DFT-PBE predicts that MgIrPtGa (F-43m) has a unit-cell volume of 237.6 Å³ and a number of formula units Z of 4. DFT-HSE06 gives K2ZrAs2O6 (R-3m) a unit-cell volume (hexagonal axes) of 523.7 Å³ and a number of formula units Z of 3. DFT-PBE predicts that SrPd3B (Pm-3m, #221) has a unit-cell volume of 84.45 Å³ and a number of formula units Z of 1. PBE+D3(BJ) gives WReSe2Te2 (P-6m2, #187) a unit-cell volume (Z = 1) of 128.2 Å³. MACE-MPA-0 (machine-learned potential) gives alpha-cadmium indium selenide a unit-cell volume of 215.7 Å³ and a number of formula units Z of 1. DFT-r2SCAN gives RbPr2LuRe2O12 (C2/c) a unit-cell volume (72 atoms) of 1327 Å³. r²SCAN+rVV10 gives MgHgTe2 (Pmn21, #31) a unit-cell volume (8 atoms) of 272.2 Å³ and a volume per atom of 34.03 Å³. DFT-r2SCAN predicts that NaAgGa2S4 (I-42m, #121) has a unit-cell volume (Z = 2) of 353.8 Å³.